DFT (r2SCAN) gives CsTa₈Si₂Te₈ (No. 83) a cell volume per atom of 28 Å³/atom.